With r2SCAN+rVV10, we obtain for ThTlLiS$_3$ in Cmcm a minimum lithium–sulfur bond distance d$_{min}$ of 2.39 Å, a minimum thorium–sulfur bond distance d$_{min}$ of 2.78 Å and a minimum thallium–sulfur bond distance d$_{min}$ of 3.21 Å. With r2SCAN+rVV10, we obtain for UAgCaSe$_4$ in Imma a minimum silver–selenium bond distance d$_{min}$ of 2.63 Å, a minimum uranium–selenium bond distance d$_{min}$ of 2.69 Å and a minimum calcium–selenium bond distance d$_{min}$ of 2.90 Å. With r2SCAN+rVV10, we obtain for OsICl6 in C2/m, no. 12 a minimum osmium–chlorine bond distance d$_{min}$ of 2.27 Å and a minimum iodine–chlorine bond distance d$_{min}$ of 2.58 Å. Calculations on Rh$_2$MgK$_2$O$_6$ in R-3 with DFT-r2SCAN yield a minimum rhodium–oxygen bond distance d$_{min}$ of 2.01 Å, a minimum magnesium–oxygen bond distance d$_{min}$ of 2.09 Å and a minimum potassium–oxygen bond distance d$_{min}$ of 2.69 Å. Calculations on C$_{14}$H$_{16}$N$_4$O$_3$ in P-1 with r2SCAN+rVV10 yield a minimum hydrogen–oxygen bond distance d$_{min}$ of 1.02 Å, a minimum carbon–hydrogen bond distance d$_{min}$ of 1.08 Å, a minimum carbon–oxygen bond distance d$_{min}$ of 1.22 Å, a minimum carbon–nitrogen bond distance d$_{min}$ of 1.31 Å and a nearest-neighbour spacing d(C–C) of 1.37 Å. Calculations on Cs$_5$InP$_4$Se$_{12}$ in P4$_2$/m with r2SCAN+rVV10 yield a minimum phosphorus–selenium bond distance d$_{min}$ of 2.13 Å, a minimum indium–selenium bond distance d$_{min}$ of 2.67 Å and a minimum cesium–selenium bond distance d$_{min}$ of 3.64 Å. Calculations on C$_{22}$H$_{32}$N$_8$O$_{10}$PtS$_4$ in P-1 with r2SCAN+rVV10 yield a minimum hydrogen–oxygen bond distance d$_{min}$ of 0.97 Å, a minimum nitrogen–hydrogen bond distance d$_{min}$ of 1.02 Å, a minimum hydrogen–carbon bond distance d$_{min}$ of 1.07 Å, a minimum carbon–oxygen bond distance d$_{min}$ of 1.23 Å, a minimum nitrogen–carbon bond distance d$_{min}$ of 1.35 Å and a minimum carbon–sulfur bond distance d$_{min}$ of 1.71 Å. With r2SCAN+U, we obtain for CoBF$_5$ in C2/c a minimum boron–fluorine bond distance d$_{min}$ of 1.40 Å and a minimum cobalt–fluorine bond distance d$_{min}$ of 1.92 Å. With DFT-r2SCAN, we obtain for Ga$_4$In$_2$Ca in Cmcm a nearest-neighbour spacing d(Ga–Ga) of 2.44 Å, a minimum indium–gallium bond distance d$_{min}$ of 2.64 Å and a minimum calcium–gallium bond distance d$_{min}$ of 3.29 Å. Calculations on Ta4WIr5 in P4/mmm with DFT-r2SCAN yield a minimum tungsten–iridium bond distance d$_{min}$ of 2.75 Å and a minimum tantalum–iridium bond distance d$_{min}$ of 2.79 Å. Calculations on Ga$_2$CuSc$_8$ in C2/m with DFT-r2SCAN yield a minimum scandium–copper bond distance d$_{min}$ of 2.68 Å and a minimum scandium–gallium bond distance d$_{min}$ of 2.79 Å. Calculations on IrGaCa$_2$O$_6$ in C2/m with DFT-r2SCAN yield a minimum iridium–oxygen bond distance d$_{min}$ of 1.95 Å, a minimum gallium–oxygen bond distance d$_{min}$ of 1.97 Å and a minimum calcium–oxygen bond distance d$_{min}$ of 2.28 Å. Calculations on CsCl-type MgDy with DFT-r2SCAN yield a minimum dysprosium–magnesium bond distance d$_{min}$ of 3.28 Å. Calculations on AlZrSc$_2$C in P4/mmm with DFT-r2SCAN yield a minimum scandium–carbon bond distance d$_{min}$ of 2.24 Å, a minimum zirconium–carbon bond distance d$_{min}$ of 2.28 Å and a minimum zirconium–aluminum bond distance d$_{min}$ of 3.16 Å. Calculations on KErMgCl6 in P-31c with r2SCAN+rVV10 yield a minimum magnesium–chlorine bond distance d$_{min}$ of 2.51 Å, a minimum erbium–chlorine bond distance d$_{min}$ of 2.61 Å and a minimum potassium–chlorine bond distance d$_{min}$ of 3.08 Å. With r2SCAN+rVV10, we obtain for Na3Ba2YbBiSb2 in Amm2 a minimum sodium–bismuth bond distance d$_{min}$ of 3.13 Å, a minimum sodium–antimony bond distance d$_{min}$ of 3.14 Å, a minimum ytterbium–bismuth bond distance d$_{min}$ of 3.33 Å and a minimum barium–antimony bond distance d$_{min}$ of 3.57 Å.